Computed values

r²SCAN predicts that SrMg$_7$Al$_5$ in Imm2 has a width of hyperbolic range of 0.00 eV and a mean interband ε2 from 800 to 2500 nm of 72.

AM05 gives LaLuNSeF in C2/m a volume of 20.3 Å³/atom.

r²SCAN+rVV10 predicts that Au2InBi2 in P63/mmc has a unscreened plasma energy of free electrons of 5.33 eV, a least unscreened plasma energy over polarisations of 4.94 eV, a lowest plasmon of 10.90 eV, a plasmonic quality −ε1/ε2 at 633 nm of 0.76, a sunlight absorbed by an opaque piece of 29 % and a daylight through a 10 nm film of 20 %.

r²SCAN predicts that PdIn$_5$ in P4/mmm has a formation energy of -0.24 eV/atom.

r²SCAN+U+rVV10 gives WBrCl$_3$ in P-1 a nearest neighbours (W–Cl) of 2.32 Å and a nearest neighbours (W–Br) of 2.58 Å.

HSE06 gives beta-cristobalite SiO$_2$ in Fd-3m a theoretical band gap of 7.16 eV. In the lab, SiO2 (phase not stated) shows a band gap of 8.8 eV.

HSE06 gives CrTi$_3$Te$_8$ in R-3m a theoretical band gap of 0.00 eV.

r²SCAN predicts that AuCrS4 in P2/m has a rms displacement along one axis at 298 K (Au) of 0.083 Å, a rms displacement along one axis at 298 K (Cr) of 0.075 Å and a rms displacement along one axis at 298 K (S) of 0.086 Å.

r²SCAN predicts that SrAu2(SO4)4 in Fddd has a density of 3.86 g/cm³.

r²SCAN with HSE06 band edges predicts that a Ti dopant on a Ga site in wurtzite GaN (in the growth that favours it most) (remark: further charges may be stable) has a formation energy with Fermi level in mid gap of 0.47 eV.

r²SCAN gives TiAuB in Cmcm a plasma frequency of 4.28 eV, a rms Fermi velocity of 4.87 ×10⁵ m/s, a resistivity times mean free path of 14.3 ×10⁻¹⁶ Ω m², a lowest plasma frequency of 2.39 eV, a highest plasma frequency of 5.51 eV and a resistivity times mean free path along best axis of 8.12 ×10⁻¹⁶ Ω m².

r²SCAN+rVV10 predicts that C7H8N4 in P21212 has a hole mass (along a) of 4.5 m_e, a hole mass (along c) of 6.3 m_e and a hole mass (along b) of 48 m_e.

r²SCAN gives Nb$_2$Si in P-62m a unscreened plasma energy of free electrons of 2.91 eV, a least unscreened plasma energy over polarisations of 2.41 eV, a lowest plasmon of 20.05 eV, a sunlight absorbed by an opaque piece of 43 %, a daylight through a 10 nm film of 14 % and a width of hyperbolic range of 0.00 eV.

r²SCAN predicts that CrGa$_3$ in P4$_2$/mnm has a magnetic moment of 0.00 μB/atom.

r²SCAN predicts that CuAg$_2$In$_2$ in C2/c has a mean Bader charge (Cu) of -0.10 e, a mean Bader charge (Ag) of -0.20 e and a mean Bader charge (In) of 0.24 e.

LDA predicts that GaSeF in R3m (at 6 GPa) has a theoretical smallest direct gap of 2.553 eV.

PBE0 gives spessartine garnet Mn$_3$Al$_2$Si$_3$O$_{12}$ a theoretical band gap of 6.14 eV.

TM predicts that A15 Nb3Al in Pm-3n has a density of states within about 0.4 eV of the Fermi level of 1.260 states/eV per atom.

r²SCAN predicts that Ba$_4$PbF$_{10}$ in I4/mmm has a distance to the next valence band of 1.28 eV.

PBE0 gives a H–H defect pair (H$_{i}$–H$_{i}$) in theta-Al$_2$O$_3$ a transition level above valence band (+2/0) of 3.85 eV and a transition level above valence band (0/-2) of 5.46 eV.

r²SCAN+rVV10 gives Hf$_3$Sn$_2$S$_3$Se$_7$ in P3m1 a hole mass (harmonic mean over directions) of 0.588 m_e.

PBEsol predicts that TaWN2 in P31m (remark: doubtful) has a resistivity from phonons at 300 K (in the basal plane) of 96.65 μΩ cm, a resistivity from phonons at 300 K (along c) of 97.28 μΩ cm, an electron-phonon coupling constant λ of 1.321 and an electrons' mean free path at 300 K of 1.369 nm.

r²SCAN gives La$_2$NiGeN in P2$_1$/m a volume of 20.9 Å³/atom.

r²SCAN+U+rVV10 gives Ag5NiBr8 in Immm a states at the Fermi level per eV per atom of its element (Ag 4d) of 0.40, a states at the Fermi level per eV per atom of its element (Ni 3d) of 0.011 and a states at the Fermi level per eV per atom of its element (Br 4p) of 0.42.

r²SCAN and r²SCAN+rVV10 gives Sr$_3$P$_4$ in Fdd2 (remark: signs depend on the cell's orientation) an ions' part of the Pockels coefficient (r23) of 0.05 pm/V, an ions' part of the Pockels coefficient (r51) of 0.94 pm/V, an ions' part of the Pockels coefficient (r13) of 0.56 pm/V, an ions' part of the Pockels coefficient (r33) of 1.34 pm/V and an ions' part of the Pockels coefficient (r42) of 1.39 pm/V.

r²SCAN+rVV10 predicts that CdIn$_4$Br$_6$ in P4/mnc has a rms displacement at 298 K (Cd, c) of 0.140 Å, a rms displacement at 298 K (Cd, perpendicular to c) of 0.156 Å, a rms displacement at 298 K (In, c) of 0.224 Å, a rms displacement at 298 K (In, perpendicular to c) of 0.202 Å, a rms displacement at 298 K (Br, c) of 0.153 Å and a rms displacement at 298 K (Br, perpendicular to c) of 0.153 Å.

r²SCAN+rVV10 shifted to the HSE06 gap gives ordered Cs$_{1.5}$Rb$_{0.5}$AuBi in Pm a refractive index at long wavelengths of 2.82, an electronic permittivity of 7.96, a refractive index at 589 nm of 3.91, a birefringence at long wavelengths of 0.559, a birefringence at 589 nm of 1.674 and an onset of direct absorption at 1 per μm of 1.70 eV.

r²SCAN+rVV10 with HSE06 band edges gives a H vacancy in C$_{14}$H$_{14}$Cl$_2$N$_4$Zn in P2$_1$ (site 2a at 0.35 0.9 0.86) (remark: further charges may be stable) a unpaired electrons (charge +1) of 0.00, a unpaired electrons (charge 0) of 1 and a unpaired electrons (charge -1) of 0.00.

r²SCAN predicts that CaY2Pd3 in P4/mmm has a shear modulus of 30.6 GPa, a Young's modulus of 80.8 GPa, a Poisson ratio of 0.32, a density of 6.87 g/cm³, a hydrostatic bulk modulus of 74.7 GPa and a universal anisotropy index of 0.11.

r²SCAN+rVV10 gives the (111) surface of Li16Cu3Ag4AuSb8 in P-4m2 a surface energy of 0.66 J/m2.

r²SCAN predicts that V$_3$Co$_7$ in C2/m has a volume of 11.0 Å³/atom.

r²SCAN predicts that TaFe$_2$B$_2$ in Pmc2$_1$ has a volume of 10.0 Å³/atom.